formula & space group & theory & density of states within about 0.4 eV of the Fermi level [states/eV per atom] & spin polarisation near the Fermi level [%] & largest spin moment on one atom [μB] \\
\hline
NiPdPtFe$_5$ & #25 & DFT-r2SCAN & 0.654 & -62.44 & 3.148 \\